Measurements on unstrained PbSe (Fm-3m) find a band gap of 0.27 eV (approximate). With HSE06 hybrid DFT, we obtain for rock-salt PbSe (+1.5% shear strain between [110] and [001]) a calculated bandgap of 0.68 eV. Calculations on tetragonal GaNaTe2 [P-4m2, #115] (-1% biaxial strain in the (001) plane) with PBE0 yield a calculated bandgap of 1.80 eV. With HSE12, we obtain for tetragonal PdPt2Cr [P4/mmm, #123] a calculated bandgap of 0.00 eV. Experimentally, unstrained BeO (wurtzite, P63mc) has a band gap of 10.59 eV. Calculations on wurtzite BeO [P6_3mc, #186] (+2% biaxial strain in the (10-10) plane, other dimensions held) with MN12-SX yield a calculated bandgap of 9.14 eV.